Sn(101)/ML SnS contact; r2SCAN+rVV10 with HSE06 band edges (remark: this method failed a lab check: a barrier's change between two contacts, against spectra); n-SBH: 0.922 eV; p-SBH: 1.216 eV
hexagonal NbAu2(10-10) contact to cubic CaO(100), lattice match 2; r2SCAN+rVV10 with HSE06 band edges (remark: this method failed a lab check: a barrier's change between two metals on one substrate); n-SBH: 1.24 eV; p-SBH: 4.08 eV
Al(111) on a SiO2(001) (α-cristobalite structure) substrate; r2SCAN+rVV10 with HSE06 band edges; n-SBH: 2.87 eV; vs lab value: Al on SiO2 (amorphous): Schottky barrier for electrons = 3.15 eV (film, thermally grown oxide, internal photoemission)
delafossite PtCoO2(0001) contact to orthorhombic ScAlO3(100); r2SCAN+rVV10 with HSE06 band edges (remark: this method failed a lab check: a barrier's change between two metals on one substrate); n-SBH: 3.31 eV; p-SBH: 3.23 eV
Fm-3m Au(111) on Immm RbO(011); r2SCAN+rVV10 with HSE06 band edges (remark: this method failed a lab check: a barrier's change between two metals on one substrate); n-SBH: 2.67 eV; p-SBH: 0.824 eV
ScAg/AlN(10-10) stack; r2SCAN with HSE06 band edges (remark: this method failed its lab check); n-SBH: 2.63 eV; p-SBH: 2.98 eV
Ag(110)/ML ZrS3 contact; r2SCAN+rVV10 with HSE06 band edges (remark: this method failed a lab check: a barrier's change between two contacts, against spectra); n-SBH: 0.017 eV; p-SBH: 2.007 eV
Ti5Si3(0001)/Si0.5Ge0.5(111) interface with In substituted for Ge or Si, 1.88×10¹⁴ per cm²; HSE06 (remark: another sort of site lies lower; an idealized interface; the same calculation in r2SCAN failed its lab check); Schottky barrier height for electrons: 0.69 eV; valence-band Schottky barrier: 0.23 eV
MoRh3 on ZnO(0001); r2SCAN with HSE06 band edges (remark: this method failed its lab check); n-SBH: 0.86 eV; p-SBH: 1.64 eV
a-Si0.8Nb0.2O1.8N0.2–GaN interface; r2SCAN with hybrid band edges (remark: a learned potential made the glass; this method failed a lab check: barrier for electrons); conduction band discontinuity (Si0.8Nb0.2O1.8N0.2 relative to GaN): 2.034 eV
P-3m1 Ag2F(10-10) on Fm-3m Rb2S(110); r2SCAN+rVV10 with HSE06 band edges (remark: this method failed a lab check: a barrier's change between two metals on one substrate); n-SBH: 1.80 eV; p-SBH: 1.16 eV
fcc Ag(110) contact to cubic Ag2O(110); r2SCAN+rVV10 with HSE06 band edges (remark: this method failed a lab check: a barrier's change between two metals on one substrate); n-SBH: 0.252 eV; p-SBH: 0.779 eV
orthorhombic TiGe2(111) contact to orthorhombic Sr2Ge(100); r2SCAN+rVV10 with HSE06 band edges (remark: this method failed a lab check: a barrier's change between two metals on one substrate); n-SBH: 0.62 eV; p-SBH: 0.16 eV
C15 YPt2(100) contact to tetragonal AgIn5Se8(001); r2SCAN+rVV10 with HSE06 band edges (remark: this method failed a lab check: a barrier's change between two metals on one substrate); n-SBH: -0.0726 eV; p-SBH: 1.25 eV
CoSi2/Si(001) stack, with interfacial Ga; r2SCAN with HSE06 band edges (remark: this method failed its lab check); n-SBH: 0.63 eV; p-SBH: 0.49 eV
orthorhombic ScGe(010) contact to rhombohedral BaTiO3(11-20); r2SCAN+rVV10 with HSE06 band edges (remark: this method failed a lab check: a barrier's change between two metals on one substrate); n-SBH: 0.237 eV; p-SBH: 3.43 eV
Sr on AlGaSb2(110); r2SCAN with HSE06 band edges (remark: this method failed a lab check: a barrier's change between two contacts on one III–V crystal; this method failed a lab check: a barrier's change between two nitrides or other such compounds on Si or Ge); n-SBH: 0.34 eV; p-SBH: 0.51 eV
fcc Pb(110) contact to cubic Ag3PO4(110); r2SCAN+rVV10 with HSE06 band edges (remark: this method failed a lab check: a barrier's change between two metals on one substrate); n-SBH: 0.239 eV; p-SBH: 1.53 eV
orthorhombic Cr3C2(101) contact to orthorhombic LaAsTe(101); r2SCAN+rVV10 with HSE06 band edges (remark: this method failed a lab check: a barrier's change between two metals on one substrate); n-SBH: 0.13 eV
tetragonal TaMoN(001) contact to cubic CaO(100); r2SCAN+rVV10 with HSE06 band edges (remark: this method failed a lab check: a barrier's change between two metals on one substrate); n-SBH: 1.51 eV; p-SBH: 3.80 eV
amorphous Si0.7Be0.3O1.7 on GaN; r2SCAN with hybrid band edges (remark: a learned potential made the glass; this method failed a lab check: barrier for electrons); conduction band discontinuity (Si0.7Be0.3O1.7 relative to GaN): 4.35 eV
AuGa on 3C-SiC(110); r2SCAN with HSE06 band edges (remark: this method failed its lab check); n-SBH: 0.62 eV; p-SBH: 1.61 eV
Ag(111) on a LiYF4(112) (scheelite structure) substrate; r2SCAN+rVV10 with HSE06 band edges; n-SBH: 4.13 eV
Pb/Ge(001) stack; r2SCAN with HSE06 band edges; n-SBH: 0.674 eV; p-SBH: -0.0209 eV; vs lab value: Pb on Ge: Schottky barrier for electrons = 0.38 eV (300 K)